Calculated properties

Q: What does r2SCAN give for RhInSn [#216]?
A: The states at Fermi level with spin-orbit coupling is 0.48 per eV per atom.

Task: estimate the r2SCAN result for HfCo6Al5 [Cmmm].
Answer: states at Fermi level with spin-orbit coupling 0.24 per eV per atom and cohesive energy with spin-orbit coupling 4.82 eV/atom

Q: What does r2SCAN give for NaFe4Sb12 [Im-3]?
A: The states at Fermi level with spin-orbit coupling is 0.36 per eV per atom.

Q: What does r2SCAN give for BiVSe2 [#5]?
A: The states at Fermi level with spin-orbit coupling is 0.22 per eV per atom.

Q: What does r2SCAN give for Sr2Pt4InGe3 [#115]?
A: The states at Fermi level with spin-orbit coupling is 0.53 per eV per atom.

Task: estimate the r2SCAN result for WRu2Ir [#40].
Answer: states at Fermi level with spin-orbit coupling 0.63 per eV per atom and cohesive energy with spin-orbit coupling 6.77 eV/atom

Q: What does r2SCAN give for Ni3Pt7 [#12]?
A: The states at Fermi level with spin-orbit coupling is 1.03 per eV per atom and the cohesive energy with spin-orbit coupling is 5.06 eV/atom.

Task: estimate the r²SCAN+rVV10 result for ScTe4 [P4/mcc].
Answer: states at Fermi level with spin-orbit coupling 0.38 per eV per atom

Q: What does r2SCAN give for TiTa2Mn3 [#123]?
A: The states at Fermi level with spin-orbit coupling is 0.48 per eV per atom and the cohesive energy with spin-orbit coupling is 5.02 eV/atom.

Q: What does r2SCAN give for Zn12Bi [#139]?
A: The states at Fermi level with spin-orbit coupling is 0.31 per eV per atom.

Task: estimate the r2SCAN result for Ca2RhIrGe4 [#38].
Answer: states at Fermi level with spin-orbit coupling 0.41 per eV per atom

Task: estimate the r2SCAN result for CaScHfPt2 [#119].
Answer: states at Fermi level with spin-orbit coupling 0.75 per eV per atom and cohesive energy with spin-orbit coupling 5.49 eV/atom

Q: What does r2SCAN give for Y4CuBi [#11]?
A: The states at Fermi level with spin-orbit coupling is 0.64 per eV per atom.

Q: What does r2SCAN give for Pt4AgAu4 [#139]?
A: The states at Fermi level with spin-orbit coupling is 0.60 per eV per atom.

Task: estimate the r2SCAN result for CaIrSi2 [Cmcm].
Answer: states at Fermi level with spin-orbit coupling 0.38 per eV per atom and cohesive energy with spin-orbit coupling 5.23 eV/atom

Task: estimate the r2SCAN result for SrAu [#11].
Answer: states at Fermi level with spin-orbit coupling 0.51 per eV per atom